Compound	Symmetry	Method	R2SCAN gap with the coupling [eV]
rhombohedral Rb$_2$LiAl$_3$H$_{12}$	R$\bar{3}$m	r2SCAN with spin–orbit coupling	3.75
monoclinic Li$_4$TiTe$_3$O$_{12}$	P2	r2SCAN with spin–orbit coupling	2.20
C16H21ClNRu	P-1	r2SCAN with spin–orbit coupling	1.12
monoclinic ScGaAl$_2$O$_6$	C2/c	r2SCAN with spin–orbit coupling	4.55
triclinic C$_{10}$H$_{22}$O$_4$SeSn$_2$	P$\bar{1}$	r2SCAN with spin–orbit coupling	4.04
orthorhombic Cs$_2$PbBr$_3$F	Immm	r2SCAN with spin–orbit coupling	2.11
elpasolite Cs2F6LaNa	-	r2SCAN with spin–orbit coupling	7.57
monoclinic RbLuBeF$_6$	P2$_1$/m	r2SCAN with spin–orbit coupling	7.27
tetragonal CuInI$_4$	I$\bar{4}$	r2SCAN with spin–orbit coupling	1.44
SrBiTaO6	P-31c	r2SCAN with spin–orbit coupling	2.18
triclinic C$_{32}$H$_{30}$Fe$_2$N$_4$O$_2$	P$\bar{1}$	r2SCAN with spin–orbit coupling	2.57
cubic RaSrZrSnO$_6$	F$\bar{4}$3m	r2SCAN with spin–orbit coupling	4.84
monoclinic C$_8$H$_2$ClIN$_2$S$_2$Se$_2$	Pc	r2SCAN with spin–orbit coupling	1.34